[r2SCAN+D3(BJ)+SOC] tetragonal AgCl2Cs: enthalpy of formation = -1.50 eV atom⁻¹
[DFT (r2SCAN)] CeLaN4Pr2 (No. 10): enthalpy of formation = -1.56 eV atom⁻¹
[DFT (PBEsol)] BeHg4SeTe4 (No. 160): enthalpy of formation = -0.14 eV atom⁻¹
[DFT (PBEsol)] BCaGe2Ru2 (No. 123): enthalpy of formation = -0.47 eV atom⁻¹
[SCAN+rVV10] AlCTaZr (No. 164): enthalpy of formation = -0.63 eV atom⁻¹
[DFT (r2SCAN)] Ba2CaMg3Sn4 (No. 115): enthalpy of formation = -0.60 eV atom⁻¹
[r2SCAN+U] AgCeCs2I6 (No. 225): enthalpy of formation = -1.48 eV atom⁻¹
[DFT (r2SCAN)] Co2InLa2 (No. 55): enthalpy of formation = -0.20 eV atom⁻¹
[DFT (r2SCAN)] GeMg2Rh4Ti (No. 123): enthalpy of formation = -0.75 eV atom⁻¹
[DFT (r2SCAN)] Mo2CuAl5 (P4/mmm): enthalpy of formation = -0.31 eV atom⁻¹
[DFT (r2SCAN)] Lu4AsS3 (I4/mmm): enthalpy of formation = -2.00 eV atom⁻¹
[DFT (r2SCAN)] C2GeSeTi4 (No. 187): enthalpy of formation = -1.03 eV atom⁻¹
[vdW-DF-cx] CuLuTe2 (No. 166) (remark: doubtful: it includes the strain energy of another functional's geometry): enthalpy of formation = -0.64 eV atom⁻¹
[vdW-DF-C09] Ge4S5Se3 (No. 6) (remark: doubtful: it includes the strain energy of another functional's geometry): enthalpy of formation = -0.32 eV atom⁻¹
[PET-MAD (a learned potential that was trained on r2SCAN), at its own relaxed structure and not DFT's] Mn5Si3-type Si3Y5: enthalpy of formation = -0.80 eV atom⁻¹
[hybrid DFT (HSE06)] Ba2La3NbO15Ti3 (No. 158): enthalpy of formation = -3.33 eV atom⁻¹